First-principles data

r2SCAN predicts that yttrium manganese carbide (Y12Mn5C15) (No. 189) has an Y-4d N(EF) per eV per Y atom of 0.39, a Mn-3d N(EF) per eV per Mn atom of 0.57 and a C-2p N(EF) per eV per C atom of 0.13.
r2SCAN gives GeW2O7 (No. 2) a formation energy from the elements of -2.06 eV/atom.
r2SCAN predicts that wurtz-stannite CdAg2GeS4 (temperature: 300) has a κL along c at 300 K (r2SCAN-BTE) of 0.77 W/m·K.
r2SCAN gives the Sr-Pd-In compound Sr8Pd2In (No. 12) a n(Pd 4d) per atom summed over filled states of 9.7, a band center ε_4d − EF of occupied Pd states of -2.75 eV, a n(In 5s) per atom summed over filled states of 1.7, a band center ε_5s − EF of occupied In states of -4.97 eV, a n(In 5p) per atom summed over filled states of 3.6 and a band center ε_5p − EF of occupied In states of -0.94 eV.
MACE-MPA-0 (machine-learned potential) predicts that the Ta-Mo-Co compound TaMoCo6 (No. 123) has an incompressibility of 228 GPa.
r2SCAN predicts that SrO3 (Aea2) has an average Bader charge of Sr of 1.66 e and an average Bader charge of O of -0.55 e.
HSE06 predicts that the Mo-In compound MoIn4 (No. 229) has a softest optical mode frequency at q = 0 (negative if unstable) of 34.57 1/cm.
r2SCAN gives the Fe-Pt-Au compound Fe2Pt8Au (No. 12) a Js of 0.66 T and a spin polarisation at the Fermi level of -21 %.
AM05 gives Zn8S5Se2Te (P3m1) (-1.5% biaxial strain in the (0001) plane) (remark: doubtful: the gap is so narrow that the bands may be crossed or inverted) a computed bandgap energy of 0.10 eV.
PBEsol predicts that the Ca-Fe-Zn-Al compound CaFe3ZnAl (No. 10) has a formation energy from the elements of -0.05 eV/atom.
r²SCAN+rVV10 gives o-SiP2 (No. 55) (at 600 kelvin) an a-axis lattice thermal conductivity of 5.5 W/m·K, a κ_lat (b axis) of 1.1 W/m·K and a phonon thermal conductivity parallel to c of 40 W/m·K.
DD-RSH-CAM gives K on Si's site in 4H-SiC (P63mc) (site 2a at 0 0 0) a (2-/3-) thermodynamic transition level above the valence band edge of 2.67 eV and a (2-/3-) thermodynamic transition level below the conduction band edge of 0.69 eV.
PET-OMat-S (machine-learned potential) predicts that Ga7NAs6 (No. 160) has a C44 of 31.47 GPa, a Hill-averaged Poisson ratio of 0.299, an estimated Vickers hardness (empirical correlation) of 4.377 GPa, a longitudinal sound speed in the polycrystalline material of 4.447 km s⁻¹, a polycrystalline transverse sound velocity of 2.380 km s⁻¹ and an elastic Debye temperature θD of 282.2 K.
DD-RSH-CAM gives a Sb-for-Ge substitution (Sb_Ge) in Sr3GeO5 (No. 130) a (+/-) thermodynamic transition level above the valence band edge of 3.93 eV and a (+/-) thermodynamic transition level below the conduction band edge of 2.38 eV.
r2SCAN predicts that C10H10AuN2Te8 (P-1) (remark: doubtful: it includes the strain energy of another functional's geometry) has a formation energy from the elements of 0.19 eV/atom.
r2SCAN predicts that ZrPd8Sn2 (C2/m) has a Zr-4d N(EF) per eV per Zr atom of 0.71, a Pd-4d N(EF) per eV per Pd atom of 0.23, a Sn-5s N(EF) per eV per Sn atom of 0.11 and a Sn-5p N(EF) per eV per Sn atom of 0.46.